Calculated properties

Ti2Ni3Si4 (Cmce), (110) surface, 9.4 Å film; r2SCAN; work function 4.7 eV
triclinic GdCuW2O8 (P-1); r2SCAN shifted to the HSE06 gap; onset of direct absorption at 1 per μm 2.79 eV; computed onset above band gap 0.05 eV; onset of direct absorption at 10 per μm 2.95 eV; direct absorption at 589 nm 0.00 per μm; efficiency of an ideal solar cell 0.5 μm thick by direct absorption 7.0 %
rhombohedral Y2Pt3Ge (R-3m); r2SCAN; shear modulus 71.6 GPa; Young's modulus 187 GPa; Poisson ratio 0.30; density 12.5 g/cm³; hydrostatic bulk modulus 159 GPa; universal anisotropy index 0.56
tetragonal CaPt4Ga2 (P42/mnm); r2SCAN; field gradient Vzz (Ca) 1.36 ×10²¹ V/m²; field gradient's asymmetry (Ca) 0.55; quadrupole coupling size (Ca) 1.34 MHz; highest NQR line (Ca) 0.278 MHz; field gradient Vzz (Ga) 8.09 ×10²¹ V/m²; field gradient's asymmetry (Ga) 0.05
monoclinic Hf2SnSSe5 (Cm), +2% strain applied along the [010] axis; HSE06+D3(BJ); computed band gap 0.4 eV
I-42d CuGaSe2(110) on R-3m Ba3V2O8(01-12); r2SCAN+rVV10 with HSE06 band edges; valence offset (film less substrate) 3.33 eV; conduction offset (film less substrate) -0.65 eV
monoclinic AuSbO3 (C2/m), calculated at 300 K; r2SCAN; lattice thermal conductivity 16 W/(m K); isotopically pure lattice thermal conductivity 16 W/(m K); lattice thermal conductivity in 100 nm grains 8.6 W/(m K); lattice thermal diffusivity 7.7 mm²/s; isochoric heat capacity 2.04 MJ/(m³ K); heat capacity weighted anharmonic linewidth percent of frequency 0.95
Ba3SrPt3 (R-3); PET-OMat-S (machine-learned potential); bulk modulus 28 GPa
monoclinic KBS3 (P21/c); r2SCAN shifted to the HSE06 gap; onset of direct absorption at 1 per μm 3.64 eV; computed onset above band gap 0.23 eV; direct absorption at 589 nm 0.00 per μm
monoclinic MgPd8Zn2 (C2/m); r2SCAN; states at the Fermi level per eV per atom of its element (Pd 4d) 0.50; states at the Fermi level per eV per atom of its element (Zn 3d) 0.006
monoclinic NaNbCl6 (P21/c); r2SCAN+rVV10 shifted to the HSE06 gap; refractive index at 589 nm (at 30° from c) 2.10; refractive index at 589 nm (at 31° from a) 2.15; refractive index at 589 nm (along b) 2.16
tetragonal Zr4IrPd (P4/mcc); r2SCAN; absorption of a small sphere in water (400 to 700 nm) 16 μm²/μm³; absorption of a small sphere in water (700 to 1350 nm) 4.3 μm²/μm³